Simulation summary

Sn$_{2}$ZnCdLi$_{4}$ (P$\bar{4}$m2) by r²SCAN → conventional cell volume (8 atoms) 144.8 Å³